With DD-RSH-CAM with spin-orbit coupling, we obtain for monoclinic NaBa2Cu3S5 (C2/m) (using the r²SCAN-relaxed structure) a calculated bandgap energy of 2.29 eV.
Calculations on the Cd0.4375Zn0.5625Se–CdS heterointerface (substrate: InP(001)) with HSE06 + spin-orbit coupling yield a CBO (CdS − Cd0.4375Zn0.5625Se) of -0.258 eV, a VBO (Cd0.4375Zn0.5625Se − CdS) of 0.573 eV, a calculated band gap Eg of Cd0.4375Zn0.5625Se of 1.776 eV and a calculated band gap Eg of CdS of 2.092 eV.
Calculations on monoclinic ZnGa2Al4 (P2_1/m) with r2SCAN meta-GGA yield a closest Ga–Al contact distance of 2.64 Å, a closest Zn–Ga contact distance of 2.66 Å and a closest Zn–Al contact distance of 2.70 Å.
With r2SCAN+rVV10, we obtain for orthorhombic RbNaCaCl4 (Imma) a closest Ca–Cl contact distance of 2.73 Å, a closest Na–Cl contact distance of 2.82 Å and a closest Rb–Cl contact distance of 3.06 Å.
Calculations on a (110) slab of tetragonal CrTiWO6 (P4_2nm) (O (out of 3 O) termination above 2 O (out of 3 O) and Cr2Ti2W2O6, from the bulk band edges) with r2SCAN+U yield a surface electron affinity (EA) of 5.24 eV.
With HSE06 hybrid DFT, we obtain for a random alloy of PbTe0.743Se0.257 (Fm-3m) a calculated bandgap energy of 1.00 eV.
Calculations on the neutral chlorine self-interstitial (Cl(i)) in trigonal La2PbCl2 (P-3m1) (30-atom host supercell, chemical potentials taken from the elemental phases) with r2SCAN+D3(BJ) yield a defect formation enthalpy ΔHf of -2.32 eV.
Calculations on Sc2Ag2Al (Cmmm) with r2SCAN meta-GGA yield a lattice parameter a of 4.426 Å, a b-axis length of 13.93 Å, a lattice parameter c of 3.138 Å, a ρ of 5.710 g/cm^3, a mean NN distance of 2.793 Å and a shortest interatomic distance d_min of 2.696 Å.
Calculations on orthorhombic IrAl2BiO8 (Cmmm) with SevenNet-l3i5 (machine-learned potential) yield a K0 of 180 GPa.
Calculations on orthorhombic Sc2V3O6 (Pnma) with r2SCAN+U yield a ρ of 4.61 g/cm^3.
Calculations on rhombohedral CuIn4SbS8 (R3m) with HSE06 hybrid DFT yield a calculated Eg^dir of 1.12 eV, a calculated band gap with SOC of 0.36 eV and a calculated min. direct gap (incl. SOC) of 1.12 eV.
Calculations on monoclinic ordered CuSnAs0.5PSb0.5 (C2) with PET-OMat-S (machine-learned potential) yield an isotropic aggregate VS of 1.745 km s⁻¹ and a θD from the mean sound velocity of 202.6 K.
Calculations on tetragonal TiNbPd6 (P4/mmm) with r2SCAN meta-GGA yield a ΔHf of -0.48 eV/atom.
With r2SCAN + spin-orbit coupling, we obtain for orthorhombic BaCu2SnSe4 (Ama2) (remark: The undoped crystal's own electrons and holes change the coefficient by 10 μV/K or more up to 10¹⁹ per cm³ at 900 K, and the second set's often at heavier doping and lower temperature too. Those values, of which some even have their sign reversed, hang on the gap, and on giving electrons and holes the same relaxation time. r2SCAN usually makes a gap too narrow) a Seebeck coefficient at zero doping and 600 K with 1/τ(E) ∝ DOS(E) of -634 μV/K and a Seebeck coefficient at zero doping and 900 K with 1/τ(E) ∝ DOS(E) of -416 μV/K.
With r2SCAN+U, we obtain for MgMnInO4 (P4122) (at 600 K) a median free path ℓ of the phonons that carry heat of 72 nm, a median vg (heat carriers) of 3.5 km s⁻¹ and a median lifetime of the phonons responsible for heat conduction of 15 ps.
With r2SCAN meta-GGA, we obtain for orthorhombic AgAu6Ga2 (Amm2) an average Bader charge of Ag of 0.23 e, an average Bader charge of Au of -0.24 e and an average Bader charge of Ga of 0.61 e.
With HSE06 hybrid DFT, we obtain for cubic LiZrCoSn (F-43m) a calculated Eg^dir of 2.19 eV, a calculated band gap with SOC of 1.50 eV and a calculated min. direct gap (incl. SOC) of 2.14 eV.
With DFT (PBEsol), we obtain for tetragonal ordered MgSn0.5Si0.5N2 (I-4) (remark: without LO-TO splitting) a highest Γ-point phonon frequency of 768 cm^-1.
Calculations on hexagonal RbZn4SbO7 (P6_3mc) with HSE06 hybrid DFT yield a calculated bandgap energy of 2.84 eV.
With r2SCAN meta-GGA, we obtain for the (100) surface of Ge2ON2 (Cmc21) (ending in half a plane of O over Ge, from the bulk band edges) a surface electron affinity (EA) of 6.54 eV.
With r2SCAN meta-GGA, we obtain for monoclinic GaGe3N5 (Pm) (spin-restricted) a ΔHf of -0.19 eV/atom.
With PBE0+SOC, we obtain for Zn7S2Te5 (R3m) a calculated bandgap energy of 1.63 eV.
Calculations on tetragonal ordered LaCu2Ga1.5Al0.5 (P-4m2) with r2SCAN meta-GGA yield a closest Cu–Ga contact distance of 2.47 Å, a closest Cu–Al contact distance of 2.51 Å and a closest La–Ga contact distance of 3.24 Å.
Calculations on rhombohedral Ni6ZnP (R-3m) with r2SCAN meta-GGA yield a L* of 78, a CIELAB red-green coordinate a* of 0.00, a CIE b* of 2 and a C* of 2.